According to r2SCAN+rVV10, ZrSiO₄(110) covered by ZrS₃(001) has an ideal work of separation of 0.24 J/m^2, a minimum atom–atom distance between film and substrate of 3.16 angstrom and a dipole-induced potential shift at the interface of -0.05 eV. According to r2SCAN+rVV10, AlSb(110) covered by LuRh₂(110) (remark: this method failed a lab check: work of separation) has an ideal work of separation of 2.82 J/m^2. At the r2SCAN+rVV10 level, Na₃P(0001) covered by Ta₂Ni(110), lattice match 2 (remark: this method failed a lab check: work of separation) shows an ideal work of separation of 2.08 J/m^2. At the r2SCAN+rVV10 level, ZnO(0001)A covered by YOF(0001) shows an ideal work of separation of 1.20 J/m^2, a minimum atom–atom distance between film and substrate of 1.89 angstrom and a dipole-induced potential shift at the interface of 0.104 eV.